Simulation summary

Q: What does r2SCAN + spin-orbit coupling give for electron carriers in SnS2 in #166?
A: The Seebeck coefficient (1e+18 cm⁻³ doping, 600 K) is -652 μV K⁻¹, the Seebeck coefficient (1e+19 cm⁻³ doping, 600 K) is -454 μV K⁻¹, the Seebeck coefficient (1e+20 cm⁻³ doping, 600 K) is -258 μV K⁻¹ and the Seebeck coefficient (1e+21 cm⁻³ doping, 600 K) is -88 μV K⁻¹.

Q: What does r2SCAN+U give for InVO3 in #161?
A: The mass per unit volume is 6.26 g cm⁻³ and the decomposition energy (negative if stable) is 48 meV per atom.